DFT results

Crystal; Symmetry; Functional; Result
Y10RuZn3; P63/mmc; r2SCAN; "unit-cell volume 751.2 Å³; number of atoms in the cell 28; volume per atom 26.83 Å³"
Rb2CdGeTe4; I-42m; r2SCAN; "volume of the unit cell (16 atoms) 580.5 Å³; volume per atom 36.28 Å³"
Li2PtGa; F-43m; r2SCAN; "cell volume 217.4 Å³; number of atoms in the cell 16"
AuTaSe; P-3; r2SCAN+rVV10; "unit-cell volume 664.9 Å³; number of formula units Z 12; volume per atom 18.47 Å³"
SrCaB5O9Cl·H2O; P1; r2SCAN; "unit cell volume (20 atoms) 208.4 Å³; volume per atom 10.42 Å³"
CuIn2PSe2; I-4m2; LDA; "cell volume V 288.9 Å³; number of atoms in the cell 12"
Ba3Ti2S7; I4/mmm; PET-OMat-S (machine-learned potential); conventional cell volume (Z = 2) 590.3 Å³
Zr2NiSi; Pmmn; PBEsol; "volume of the unit cell 136.1 Å³; number of atoms in the cell 8; volume per atom 17.01 Å³"
Mg3ZnO4; Pmmm; PET-MAD-S 1.6 (machine-learned potential); "unit cell volume 75.14 Å³; number of atoms in the cell 8; volume per atom 9.393 Å³"
DyYFe2O6; Pmc21; PBE+U; volume of the conventional unit cell (20 atoms) 230.6 Å³
AsSbSe2Te; P2/m; r2SCAN+D3(BJ); "unit cell volume 267.2 Å³; number of atoms in the cell 10"
VMoO2; Pc; r2SCAN+U; unit cell volume (8 atoms) 100.8 Å³
B2 ScZn; Pm-3m; PET-OMAD-S (machine-learned potential); cell volume V (2 atoms) 35.93 Å³
In2GaAsBi2; I-4m2; r2SCAN; "unit cell volume 394.4 Å³; number of formula units Z 2"
Pr2Ni2O5; Pbam; PBE+U; "cell volume 228.2 Å³; number of atoms in the cell 18; volume per atom 12.68 Å³"
In2GaAlP4; Cm; r2SCAN; "unit cell volume 366.5 Å³; number of formula units Z 2; volume per atom 22.91 Å³"